[ensemble Monte Carlo (on r2SCAN's valleys corrected by HSE06)] LiNbO3-type ZnSnO3 in R3c: fall of the electrons' velocity between the field of its maximum and twice that field = 30 %, maximum drift velocity of electrons = 2.66 10⁷ cm/s, field at which electrons reach 90% of their maximum velocity = 260 kV/cm, electron mobility along the field by Monte Carlo = 230 cm²/(V s), field at the electrons' peak velocity = 340 kV/cm, mean energy of electrons at 300 kV/cm = 0.547 eV